Simulation summary

| Formula | Space group | Functional | Result |
|---|---|---|---|
| ordered Ta0.25Nb0.75S2 | Cmmm, #65 | PET-MAD-S 1.6 (machine-learned potential) | volume of the unit cell 487.7 Å³; number of atoms in the cell 24; volume per atom 20.32 Å³ |
| Ir2MgNd2 | P4/mbm, #127 | r2SCAN meta-GGA | volume of the conventional unit cell (Z = 2) 228.3 Å³; volume per atom 22.83 Å³ |
| ZrSiO4 (zirconium silicate) | I41/amd, #141 | DFT (PBEsol) | unit cell volume (Z = 4) 261.6 Å³ |
| rock-salt zinc oxide | - | DFT-LDA | cell volume (Z = 4) 74.36 Å³ |